Simulation summary

Q: What does MACE-MPA-0 (machine-learned potential) give for L12 UIn$_{3}$ (remark: not the ground state)?
A: The volume of the conventional unit cell (4 atoms) is 100.3 Å³.

Q: What does GGA-PBEsol give for Hg1 Mg1 O2 (space group C2/c)?
A: The volume of the conventional unit cell (16 atoms) is 208.5 Å³.

Task: estimate the r2SCAN meta-GGA result for Ag1 K3 (space group C2/m).
Answer: volume of the conventional unit cell 882.6 Å³ and number of atoms in the cell 16

Task: estimate the DFT-LDA result for Ge3 Pd1 Pt5 (space group Amm2).
Answer: volume of the conventional unit cell (Z = 2) 266.4 Å³ and volume per atom 14.80 Å³